First-principles data

At the r2SCAN+DMFT at 600 K with a fixed double counting level, Fe2Si [P-3m1] shows a smaller of the magnetic-ion shares of the valence and conduction band edge states in DMFT, taken as 0 when no gap exists or a wide band sets it of 0.00 %.
According to PBEsol+DMFT at 600 K with a fixed double counting, pyrochlore Gd2Ru2O7 (double counting: fixed, bands: pbesol, kelvin: 600) has a smaller of the magnetic-ion shares of the valence and conduction band edge states in DMFT, taken as 0 when no gap exists or a wide band sets it of 0.00 %.
At the PBEsol+DMFT at 600 K with a fixed double counting level, Cr3Pt [Pm-3n] (double counting: fixed, bands: pbesol, kelvin: 600) shows a smaller of the magnetic-ion shares of the valence and conduction band edge states in DMFT, taken as 0 when no gap exists or a wide band sets it of 0.00 %.
According to PBEsol+DMFT at 600 K, CdMn3Ti2O8 [Imm2] (double counting: following, kelvin: 600) has a smaller of the magnetic-ion shares of the valence and conduction band edge states in DMFT, taken as 0 when no gap exists or a wide band sets it of 1 %.
According to PBEsol+DMFT at 600 K with a fixed double counting, CoNiSi [Pnma] has a smaller of the magnetic-ion shares of the valence and conduction band edge states in DMFT, taken as 0 when no gap exists or a wide band sets it of 0.00 % and a mean persistent Co moment (DMFT) of 0.29 μ_B.
At the r2SCAN+DMFT at 600 K with a fixed double counting level, SrFe2Si2 [I4/mmm] (double counting: fixed, bands: r2scan, kelvin: 600) shows a smaller of the magnetic-ion shares of the valence and conduction band edge states in DMFT, taken as 0 when no gap exists or a wide band sets it of 0.00 %.
According to r2SCAN+DMFT at 600 K, TiMoN2 [Pmmn] has a smaller of the magnetic-ion shares of the valence and conduction band edge states in DMFT, taken as 0 when no gap exists or a wide band sets it of 0.00 %.
At the r2SCAN+DMFT at 600 K with a fixed double counting level, Ta2MnAl3 [R-3m] (double counting: fixed, kelvin: 600) shows a smaller of the magnetic-ion shares of the valence and conduction band edge states in DMFT, taken as 0 when no gap exists or a wide band sets it of 0.00 %.
According to PBEsol+DMFT at 600 K with a fixed double counting, La8Fe4Ti4SiAs3N12 [P4mm] (double counting: fixed, bands: pbesol, kelvin: 600) has a smaller of the magnetic-ion shares of the valence and conduction band edge states in DMFT, taken as 0 when no gap exists or a wide band sets it of 0.00 %.
According to r2SCAN+DMFT at 600 K with a fixed double counting, Nb2MnFe3 [P63/mmc] has a smaller of the magnetic-ion shares of the valence and conduction band edge states in DMFT, taken as 0 when no gap exists or a wide band sets it of 0.00 %.
At the PBEsol+DMFT at 600 K level, double perovskite Sr2NiMoO6 [I4/m] shows a smaller of the magnetic-ion shares of the valence and conduction band edge states in DMFT, taken as 0 when no gap exists or a wide band sets it of 1 %.
At the r2SCAN+DMFT at 600 K with a fixed double counting level, Sc2FeRh [Fm-3m] (double counting: fixed, bands: r2scan, kelvin: 600) shows a smaller of the magnetic-ion shares of the valence and conduction band edge states in DMFT, taken as 0 when no gap exists or a wide band sets it of 0.00 %.
According to r2SCAN+DMFT at 600 K with J = 1 eV and a fixed double counting, Hf3MnN [Cmcm] (j: 1.0, double counting: fixed, kelvin: 600) has a smaller of the magnetic-ion shares of the valence and conduction band edge states in DMFT, taken as 0 when no gap exists or a wide band sets it of 0.00 %.
According to r2SCAN+DMFT at 600 K with J = 0.72 eV and a fixed double counting, MnTaTe2 [P3m1] (j: 0.72, double counting: fixed, bands: r2scan, kelvin: 600) has a smaller of the magnetic-ion shares of the valence and conduction band edge states in DMFT, taken as 0 when no gap exists or a wide band sets it of 0.00 %.